V₂Ru₃Pt₃ (space group Pmmm)
functional: r2SCAN
remark: metallic, and in good metals electrons carry most of the heat
bulk over shear modulus: 1.62
longitudinal sound speed: 6.04 km/s
transverse sound speed: 3.51 km/s
mean sound speed: 3.90 km/s
Debye temperature: 482 K
minimum lattice thermal conductivity: 1.3 W/(m K)

Mn₂CoGaN (space group C2/m)
functional: r2SCAN
remark: metallic, and in good metals electrons carry most of the heat
bulk over shear modulus: 1.79
longitudinal sound speed: 5.77 km/s
transverse sound speed: 3.27 km/s
mean sound speed: 3.63 km/s
Debye temperature: 475 K
minimum lattice thermal conductivity: 1.3 W/(m K)

LaPtGeO (space group P4/nmm)
functional: r2SCAN
remark: metallic, and in good metals electrons carry most of the heat
bulk over shear modulus: 2.76
longitudinal sound speed: 3.78 km/s
transverse sound speed: 1.87 km/s
mean sound speed: 2.10 km/s
Debye temperature: 234 K
minimum lattice thermal conductivity: 0.59 W/(m K)

CoNi₂Ga₃ (space group P4/mmm)
functional: r2SCAN
remark: metallic, and in good metals electrons carry most of the heat
bulk over shear modulus: 2.69
longitudinal sound speed: 5.42 km/s
transverse sound speed: 2.70 km/s
mean sound speed: 3.03 km/s
Debye temperature: 395 K
minimum lattice thermal conductivity: 1.2 W/(m K)

Sc₃CoPt₂ (space group Cmmm)
functional: r2SCAN
remark: metallic, and in good metals electrons carry most of the heat
bulk over shear modulus: 2.35
longitudinal sound speed: 4.72 km/s
transverse sound speed: 2.46 km/s
mean sound speed: 2.75 km/s
Debye temperature: 318 K
minimum lattice thermal conductivity: 0.81 W/(m K)

BaSrMgTe₃ (space group Pnma)
functional: r2SCAN+rVV10
bulk over shear modulus: 1.85
longitudinal sound speed: 3.40 km/s
transverse sound speed: 1.91 km/s
mean sound speed: 2.12 km/s
Debye temperature: 193 K
minimum lattice thermal conductivity: 0.37 W/(m K)

La₈Co₃Pt (space group P1)
functional: r2SCAN
remark: metallic, and in good metals electrons carry most of the heat
bulk over shear modulus: 2.76
longitudinal sound speed: 2.63 km/s
transverse sound speed: 1.30 km/s
mean sound speed: 1.46 km/s
Debye temperature: 142 K
minimum lattice thermal conductivity: 0.31 W/(m K)

WRh5Zn4 (space group P4/mmm)
functional: r2SCAN
remark: metallic, and in good metals electrons carry most of the heat
bulk over shear modulus: 2.57
longitudinal sound speed: 5.29 km/s
transverse sound speed: 2.68 km/s
mean sound speed: 3.00 km/s
Debye temperature: 375 K
minimum lattice thermal conductivity: 1.0 W/(m K)

Ba4PtCu3 (space group Pmm2)
functional: r2SCAN
remark: metallic, and in good metals electrons carry most of the heat
bulk over shear modulus: 1.87
longitudinal sound speed: 2.35 km/s
transverse sound speed: 1.31 km/s
mean sound speed: 1.46 km/s
Debye temperature: 137 K
minimum lattice thermal conductivity: 0.28 W/(m K)

K₃Sm(PO₄)₂ (space group P2₁/m)
functional: r2SCAN
bulk over shear modulus: 1.97
longitudinal sound speed: 5.09 km/s
transverse sound speed: 2.80 km/s
mean sound speed: 3.12 km/s
Debye temperature: 384 K
minimum lattice thermal conductivity: 1.0 W/(m K)

Ta₂RuAu (space group I4/mmm)
functional: r2SCAN
remark: metallic, and in good metals electrons carry most of the heat
bulk over shear modulus: 3.70
longitudinal sound speed: 4.45 km/s
transverse sound speed: 1.98 km/s
mean sound speed: 2.24 km/s
Debye temperature: 263 K
minimum lattice thermal conductivity: 0.73 W/(m K)

Sc12Ni6P (space group Im-3)
functional: r2SCAN
remark: metallic, and in good metals electrons carry most of the heat
bulk over shear modulus: 2.60
longitudinal sound speed: 5.35 km/s
transverse sound speed: 2.70 km/s
mean sound speed: 3.03 km/s
Debye temperature: 340 K
minimum lattice thermal conductivity: 0.85 W/(m K)

ScRhGe (space group Pnma)
functional: r2SCAN
remark: metallic, and in good metals electrons carry most of the heat
bulk over shear modulus: 2.21
longitudinal sound speed: 5.66 km/s
transverse sound speed: 3.01 km/s
mean sound speed: 3.36 km/s
Debye temperature: 392 K
minimum lattice thermal conductivity: 1.0 W/(m K)

VPt2Au (space group P4/mmm)
functional: r2SCAN
remark: metallic, and in good metals electrons carry most of the heat
bulk over shear modulus: 3.08
longitudinal sound speed: 4.04 km/s
transverse sound speed: 1.92 km/s
mean sound speed: 2.16 km/s
Debye temperature: 259 K
minimum lattice thermal conductivity: 0.71 W/(m K)

ScHfAu (space group P4mm)
functional: r2SCAN
remark: metallic, and in good metals electrons carry most of the heat
bulk over shear modulus: 2.23
longitudinal sound speed: 3.91 km/s
transverse sound speed: 2.07 km/s
mean sound speed: 2.32 km/s
Debye temperature: 252 K
minimum lattice thermal conductivity: 0.60 W/(m K)

Sr4Si2O7F2 (space group P21/c)
functional: r2SCAN
bulk over shear modulus: 1.83
longitudinal sound speed: 5.87 km/s
transverse sound speed: 3.30 km/s
mean sound speed: 3.67 km/s
Debye temperature: 437 K
minimum lattice thermal conductivity: 1.1 W/(m K)

C₆H₁₈N₂O₁₀Te₂V₂ (space group P2₁/c)
functional: r2SCAN+U+rVV10
bulk over shear modulus: 1.84
longitudinal sound speed: 4.03 km/s
transverse sound speed: 2.26 km/s
mean sound speed: 2.52 km/s
Debye temperature: 357 K
minimum lattice thermal conductivity: 1.1 W/(m K)

Ta5Mo (space group C2/m)
functional: r2SCAN
remark: metallic, and in good metals electrons carry most of the heat
bulk over shear modulus: 3.17
longitudinal sound speed: 4.37 km/s
transverse sound speed: 2.06 km/s
mean sound speed: 2.32 km/s
Debye temperature: 265 K
minimum lattice thermal conductivity: 0.70 W/(m K)

Sn₂S₃ (space group P2₁/m)
functional: r2SCAN+rVV10
bulk over shear modulus: 1.96
longitudinal sound speed: 3.47 km/s
transverse sound speed: 1.91 km/s
mean sound speed: 2.13 km/s
Debye temperature: 219 K
minimum lattice thermal conductivity: 0.48 W/(m K)

Sn₄Te₃S (space group R3̄m)
functional: r2SCAN+rVV10
bulk over shear modulus: 1.59
longitudinal sound speed: 3.82 km/s
transverse sound speed: 2.23 km/s
mean sound speed: 2.48 km/s
Debye temperature: 238 K
minimum lattice thermal conductivity: 0.48 W/(m K)

La2CuIn (space group P4/mmm)
functional: r2SCAN
remark: metallic, and in good metals electrons carry most of the heat
bulk over shear modulus: 2.60
longitudinal sound speed: 3.37 km/s
transverse sound speed: 1.70 km/s
mean sound speed: 1.90 km/s
Debye temperature: 188 K
minimum lattice thermal conductivity: 0.41 W/(m K)

Ta3Mn8Zn (space group P3m1)
functional: r2SCAN
remark: metallic, and in good metals electrons carry most of the heat
bulk over shear modulus: 1.11
longitudinal sound speed: 4.65 km/s
transverse sound speed: 2.98 km/s
mean sound speed: 3.27 km/s
Debye temperature: 405 K
minimum lattice thermal conductivity: 1.0 W/(m K)

CaAgIn₆ (space group Cmmm)
functional: r2SCAN
remark: metallic, and in good metals electrons carry most of the heat
bulk over shear modulus: 6.56
longitudinal sound speed: 2.77 km/s
transverse sound speed: 0.99 km/s
mean sound speed: 1.12 km/s
Debye temperature: 114 K
minimum lattice thermal conductivity: 0.31 W/(m K)

Sr₂Pt₆AlB (space group R3̄m)
functional: r2SCAN
remark: metallic, and in good metals electrons carry most of the heat
bulk over shear modulus: 2.83
longitudinal sound speed: 3.98 km/s
transverse sound speed: 1.95 km/s
mean sound speed: 2.19 km/s
Debye temperature: 247 K
minimum lattice thermal conductivity: 0.63 W/(m K)